Ti3CuN (Cmcm) | DFT (r2SCAN) | ωp: 3.03 eV | vF,rms: 2.47 ×10⁵ m/s | product of resistivity and mean free path: 14.3 ×10⁻¹⁶ Ω m² | smallest intraband plasma frequency: 2.32 eV | ħω_p (max): 3.87 eV | resistivity–mean free path product along the best axis: 9.48 ×10⁻¹⁶ Ω m²
MgMn2Pd5 (I4/mmm) | r2SCAN + spin-orbit coupling | anisotropy constant K: -0.21 MJ/m³
Sc4AgZn5 (P4/mmm), neutral V_Zn (site 2 of 3), 40-atom simulation cell, with respect to the elemental phases | DFT-PBEsol | formation energy: 1.43 eV
Ca2ZnN2 (I4/mmm), Ca_Zn | hybrid DFT (HSE06) | E(+/0) - E_VBM: 0.11 eV | E_CBM - E(+/0): 1.53 eV